Calculations on CuBiO₂ [P2₁/m, monoclinic] with r2SCAN yield a r2SCAN gap without the coupling of 1.02 eV. With PBE0, we obtain for a La substitutional on Hf next to a Li interstitial defect (La(Hf)–Liᵢ) in monoclinic HfO₂ [P2₁/c, monoclinic] (remark: some electrons of La_Hf–Li_i(-1) may be the host's own; some electrons of La_Hf–Li_i(-2) may be the host's own) a transition level above valence band (-1/-2) of 5.99 eV. Calculations on hole-type charge carriers in stannite SnCdCu₂S₄ with HSE06 + SOC yield a Seebeck coefficient at 600 K (doping 1e+18 per cm³) of 666 μV/K, a Seebeck coefficient at 600 K (doping 1e+19 per cm³) of 469 μV/K, a Seebeck coefficient at 600 K (doping 1e+20 per cm³) of 279 μV/K and a Seebeck coefficient at 600 K (doping 1e+21 per cm³) of 115 μV/K. Calculations on the Mo₃B₂(201) [P4/mbm]/WC(101̄0) [P6̄m2] interface with r²SCAN+rVV10 yield a work of separation of 5.04 J/m², a shortest distance across of 1.59 Å and a contact potential of -0.644 eV. With PBEsol, we obtain for BiInAu₃Sb [Cmmm, orthorhombic] ((1,1) superlattice) a density of states within about 0.4 eV of the Fermi level of 0.459 states/eV per atom. Calculations on PtBa₃O₄ [I4/mmm, tetragonal] (under biaxial strain of +0.5% in the (001) plane) with HSE06 yield a calculated band gap of 3.02 eV. With HSE06 + SOC, we obtain for hole-type charge carriers in beta-As₂Te₃ a Seebeck coefficient at 300 K (doping 1e+18 per cm³) of 451 μV/K, a Seebeck coefficient at 300 K (doping 1e+19 per cm³) of 258 μV/K, a Seebeck coefficient at 300 K (doping 1e+20 per cm³) of 104 μV/K and a Seebeck coefficient at 300 K (doping 1e+21 per cm³) of 45 μV/K. Calculations on Rh₂La₂O₇ [Fd3̄m, cubic] with r2SCAN yield a site moments (Rh) of 0.54 μB. With r²SCAN+rVV10 with HSE06 band edges, we obtain for TaON(100) [P2₁/c] covered by Ru(101̄1) [P6₃/mmc] (remark: this method failed a lab check: a barrier's change between two metals on one substrate) an electron barrier of 0.69 eV and a hole barrier of 2.39 eV. Calculations on NbZr₃Y₃N₈ [R3̄m, rhombohedral] with HSE06 yield a calculated band gap of 0.00 eV. With SevenNet-l3i5 (machine-learned potential), we obtain for AuCs₂Br [P4/mmm, tetragonal] (cell parameters taken from Cs₂AuCl) (remark: without LO-TO splitting) a highest zone-center phonon frequency of 76 cm⁻¹. With phonons at Γ and the response to a field (r²SCAN), we obtain for In₄S₃ [Pnnm, orthorhombic] (temperature: 300, bands: hse06, carriers: electrons, doping: 19) a static permittivity, as AMSET was given it of 24.0 and a polar phonon's effective energy of 19 meV. Calculations on Cu₂NiTa [Pmmn, orthorhombic] with r2SCAN yield a formation energy of -0.06 eV per atom. Calculations on PuSbO₆H₂ [P1̄, triclinic] with r²SCAN shifted to the HSE06 gap yield a refractive index at 589 nm (at 47° from b) of 1.88, a refractive index at 589 nm (at 13° from a) of 2.23 and a refractive index at 589 nm (at 7° from c) of 2.28. Calculations on a C substitutional on O (CO) in Ba₂P₂TeO₉ [P1̄, triclinic] (2i site, fractional coordinates 0.47, 0.7, 0.81, growth regime where this defect forms most readily) with r²SCAN with HSE06 band edges yield a formation energy with Fermi level at valence band top (charge +1) of 3.52 eV, a formation energy with Fermi level at valence band top (charge 0) of 6.28 eV, a formation energy with Fermi level at valence band top (charge -1) of 8.99 eV and a formation energy with Fermi level at valence band top (charge -2) of 12.22 eV. Calculations on AlGa₂Ni₂ [P3̄m1, trigonal] (under biaxial strain of +0.5% in the (0001) plane) with r2SCAN yield a volume of 13.6 Å³ per atom.